Computed values

Al4SiO8 [C2/m, No. 12] | rigid-ion Morse (force field) | unit cell volume: 240.1 Å³ | number of atoms in the cell: 26
Y6CAs2 [P2_1/c, No. 14] | r²SCAN | unit cell volume: 448.2 Å³ | number of atoms in the cell: 18
LaPtGeSi [P2_1/m, No. 11] | r²SCAN | conventional cell volume (8 atoms): 162.8 Å³
fluorite-type ScH2 [Fm-3m] | PBEsol | unit cell volume: 105.7 Å³ | number of formula units Z: 4 | volume per atom: 8.809 Å³
SnSi2O6 [C222, No. 21] | rigid-ion Morse (force field) | unit-cell volume (Z = 2): 302.6 Å³ | volume per atom: 16.81 Å³
Ru4As3 [Pnma, No. 62] | r²SCAN | cell volume V: 429.5 Å³ | number of atoms in the cell: 28 | volume per atom: 15.34 Å³
KCuH2 [I-42d, No. 122] | LDA | volume of the unit cell: 194.0 Å³ | number of formula units Z: 4 | volume per atom: 12.13 Å³
Ca2AgAu3Ga4 [P-4m2, No. 115] | r²SCAN | unit cell volume: 202.4 Å³ | number of atoms in the cell: 10
Ru2GeSi [P2_1, No. 4] | PBEsol | cell volume (8 atoms): 107.9 Å³
PbZn4S2Se3 [R3m] | HISS | cell volume (hexagonal axes, 30 atoms): 721.0 Å³
NbCu3 [P4/mmm, No. 123] | PET-OMAD-S (machine-learned potential) | cell volume V (Z = 1): 51.86 Å³
TiCl [R-3m, No. 166] | r2SCAN+rVV10 | cell volume V (hexagonal axes, 12 atoms): 225.1 Å³